DFT results

At the DFT-r2SCAN level, CaLaGa3O7 (space group Cmm2) shows an average volume of calcium atoms by Bader partitioning of 12.8 Å^3, an average volume of lanthanum atoms by Bader partitioning of 18.9 Å^3, an average volume of gallium atoms by Bader partitioning of 8.9 Å^3 and an average volume of oxygen atoms by Bader partitioning of 15.4 Å^3. At the r²SCAN+D3(BJ) level, a 2D sheet of SrH2S2 (bilayer, parallel stacking, H over Sr) shows a calculated minimum direct band gap of 4.380 eV. At the DFT-r2SCAN level, Al2GeTe (space group I-42d) (+2.25% shear strain between [100] and [001]) shows a wavenumber of the lowest-lying optical phonon at the Brillouin zone centre (negative if imaginary) of 77.74 1/cm, an ε∞ (isotropic average) of 10.09 and a static refractive index n(0) averaged over directions of 3.176. According to r²SCAN with HSE06 band edges, a vanadium substitutional on Zn in ordered Ba1.5Sr0.5ZnWO6 (space group R3m, rhombohedral) (at (0, 0, 0.12), Wyckoff 3a) (remark: further charges may be stable) has an emission bandwidth at 300 K for hole capture by a center of charge +2 of 0.73 eV.